First-principles data

At the PBE level, Ti3TaAl4 (space group I4/mmm) shows a net magnetic moment of 0.00 μB/atom.
According to MACE-MPA-0+D3(BJ) (machine-learned potential), a 2D form of ordered GaTe0.5Se0.5 (space group Cm) (2 layers) has a cleavage energy of 0.34 J/m2.